Computed values

We ran r2SCAN+rVV10 on C2H10Li2N2O8S2 (space group C2/c, No. 15) and found that its phonon entropy Sph(50 K) is 23 J/(mol K), its phonon entropy Sph(100 K) is 81 J/(mol K), its phonon entropy Sph(200 K) is 192 J/(mol K), its phonon entropy Sph(298 K) is 289 J/(mol K), its phonon entropy Sph(600 K) is 536 J/(mol K) and its phonon entropy Sph(1000 K) is 777 J/(mol K).

When Ti2Rh2Co2ZnAl (space group P-4m2, No. 115) is calculated with PBEsol+DMFT, the electronic heat capacity coefficient is 15.088 mJ/(mol K²).

When Ni3AuSn2Sb (space group Cm) is calculated with PBEsol+DMFT, the electronic heat capacity coefficient is 8.883 mJ/(mol K²).

We ran DFT (r2SCAN) on NiC2N4H2 (space group Pnnm) and found that its phonon entropy Sph(50 K) is 6.3 J/(mol K), its phonon entropy Sph(100 K) is 27.0 J/(mol K), its phonon entropy Sph(200 K) is 78.3 J/(mol K), its phonon entropy Sph(298 K) is 122.4 J/(mol K), its phonon entropy Sph(600 K) is 225.9 J/(mol K) and its phonon entropy Sph(1000 K) is 316.8 J/(mol K).

We ran PBEsol+DMFT on a (100)-oriented slab of Ru-Ir-Co compound RuIr2Co (~8 Å thick ({110} of the parent tetragonal lattice)) and found that its electronic heat capacity coefficient is 23.260 mJ/(mol K²).

We ran DFT (r2SCAN) on LiBeAs (space group P4/nmm) and found that its phonon entropy Sph(50 K) is 3.9 J/(mol K), its phonon entropy Sph(100 K) is 16.2 J/(mol K), its phonon entropy Sph(200 K) is 45.0 J/(mol K), its phonon entropy Sph(298 K) is 68.4 J/(mol K), its phonon entropy Sph(600 K) is 116.1 J/(mol K) and its phonon entropy Sph(1000 K) is 153.3 J/(mol K).

We ran DFT (r2SCAN) on Sc2(CN2)3 (space group R-3c, No. 167) and found that its isochoric heat capacity CV at T = 50 K is 22 J/(mol K), its isochoric heat capacity CV at T = 100 K is 69 J/(mol K), its isochoric heat capacity CV at T = 200 K is 138 J/(mol K), its isochoric heat capacity CV at T = 298 K is 175 J/(mol K), its isochoric heat capacity CV at T = 600 K is 223 J/(mol K) and its isochoric heat capacity CV at T = 1000 K is 249 J/(mol K).

When the Ca-Pd-Ga compound Ca4Pd3Ga (space group Pmm2, No. 25) is calculated with DFT (r2SCAN), the energy above the hull (EAH) is 51 meV/atom, the E_coh is 3.59 eV/atom, the DOS at EF is 0.32 per eV per atom, the bare linear specific-heat coefficient γb is 6.00 mJ/(mol K²) and the ρ_calc is 4.70 g/cm³.

We ran DFT (r2SCAN) on Ca2RhAu (space group P4/mmm) and found that its energy above the hull (EAH) is 49 meV/atom, its E_coh is 3.84 eV/atom, its DOS at EF is 0.26 per eV per atom, its bare linear specific-heat coefficient γb is 2.44 mJ/(mol K²), its ρ_calc is 7.33 g/cm³ and its formation energy with SOC is -0.576 eV/atom.

When the (11-20) surface of IrCo2 (space group P-6m2) (3.9 Å film) is calculated with PBEsol+DMFT (remark: not the ground state), the electronic heat capacity coefficient is 98.46 mJ/(mol K²).

When the Li-Rh-In compound LiRhIn2 (space group Fm-3m, No. 225) is calculated with DFT (PBEsol), the lowest Γ-point phonon frequency excluding acoustic modes (imaginary reported as negative) is 141.5 cm^-1, the average linear thermal expansion coefficient at 300 K is 15.13 ×10⁻⁶ K⁻¹, the average Grüneisen parameter at 300 K is 2.027, the Cp(300 K) is 96.32 J/(mol K) and the entropy at 298.15 K is 141.00 J/(mol K).

We ran DFT (r2SCAN) on calcium rhodium gallium silicide (CaRh3GaSi) (space group P-6m2, No. 187) and found that its energy above the hull (EAH) is 13 meV/atom, its E_coh is 5.15 eV/atom, its DOS at EF is 0.43 per eV per atom, its bare linear specific-heat coefficient γb is 6.12 mJ/(mol K²) and its ρ_calc is 7.44 g/cm³.

We ran DFT (r2SCAN) on the Mn-Rh-Ir compound MnRhIr2 (space group I4/mmm, No. 139) and found that its energy above the hull (EAH) is 21 meV/atom, its E_coh is 5.96 eV/atom, its DOS at EF is 1.03 per eV per atom, its bare linear specific-heat coefficient γb is 9.72 mJ/(mol K²), its ρ_calc is 16.24 g/cm³ and its formation energy with SOC is -0.237 eV/atom.

We ran DFT (r2SCAN) on SrCo2SbN (space group Cmcm, No. 63) and found that its energy above the hull (EAH) is 66 meV/atom, its E_coh is 4.12 eV/atom, its DOS at EF is 0.27 per eV per atom, its bare linear specific-heat coefficient γb is 3.15 mJ/(mol K²), its ρ_calc is 6.72 g/cm³ and its formation energy with SOC is -0.405 eV/atom.

When the Ti-In-Ga compound Ti6InGa (space group P-6m2, No. 187) is calculated with DFT (r2SCAN), the energy above the hull (EAH) is 24 meV/atom, the E_coh is 4.42 eV/atom, the DOS at EF is 0.45 per eV per atom, the bare linear specific-heat coefficient γb is 8.56 mJ/(mol K²) and the ρ_calc is 5.69 g/cm³.

We ran DFT (r2SCAN) on the Ag-Al compound Ag5Al7 (space group Amm2, No. 38) and found that its energy above the hull (EAH) is 36 meV/atom, its E_coh is 3.29 eV/atom, its DOS at EF is 0.29 per eV per atom, its bare linear specific-heat coefficient γb is 8.3 mJ/(mol K²) and its ρ_calc is 6.14 g/cm³.

We ran DFT (r2SCAN) on the Ni-Rh-Zn compound Ni2RhZn (space group Cmmm, No. 65) and found that its energy above the hull (EAH) is 98 meV/atom, its E_coh is 4.17 eV/atom, its DOS at EF is 0.87 per eV per atom, its bare linear specific-heat coefficient γb is 8.16 mJ/(mol K²) and its ρ_calc is 9.93 g/cm³.

When hafnium nickel germanide (Hf2Ni9Ge) (space group P4/mmm, No. 123) is calculated with r2SCAN, harmonic, the upper edge divided by lower edge of the lowest-frequency gap in the r2SCAN phonon spectrum (set to 1 without a gap) is 1, the r2SCAN ZPE is 33.8 meV/atom and the entropy of lattice vibrations at 298 K at the r2SCAN level is 364 J/(mol K).

We ran r2SCAN+rVV10 on silver tin selenide (AgSn2Se4) (space group I-4, No. 82) and found that its energy above the hull (EAH) is 108 meV/atom, its E_coh is 3.27 eV/atom, its DOS at EF is 0.34 per eV per atom, its bare linear specific-heat coefficient γb is 5.60 mJ/(mol K²), its ρ_calc is 5.60 g/cm³ and its formation energy with SOC is -0.282 eV/atom.

When yttrium hafnium nitride (YHf5N6) (space group C2/m, No. 12) is calculated with r2SCAN, harmonic, at constant volume, the harmonic phonon specific heat Cph at 298 K using the r2SCAN functional is 240 J/(mol K).

We ran DFT (r2SCAN) on zirconium silver carbide (Zr6AgC4) (space group Cmcm, No. 63) and found that its energy above the hull (EAH) is 32 meV/atom, its E_coh is 6.91 eV/atom, its DOS at EF is 0.38 per eV per atom, its bare linear specific-heat coefficient γb is 9.9 mJ/(mol K²) and its ρ_calc is 6.86 g/cm³.

We ran DFT (r2SCAN) on the La-Ag-Ga compound LaAg3Ga2 (space group Cmmm, No. 65) and found that its energy above the hull (EAH) is 77 meV/atom, its E_coh is 3.37 eV/atom, its DOS at EF is 0.39 per eV per atom, its bare linear specific-heat coefficient γb is 5.46 mJ/(mol K²) and its ρ_calc is 8.29 g/cm³.

When barium iron silicide (BaFe2Si) (space group P6_3/mmc, No. 194) is calculated with PBEsol+DMFT, the electronic heat capacity coefficient is 38.660 mJ/(mol K²).

When the La-Ni-Cu compound LaNiCu11 (space group C2/m, No. 12) is calculated with DFT (r2SCAN), the energy above the hull (EAH) is 40 meV/atom, the E_coh is 4.01 eV/atom, the DOS at EF is 0.36 per eV per atom, the bare linear specific-heat coefficient γb is 10.9 mJ/(mol K²) and the ρ_calc is 8.65 g/cm³.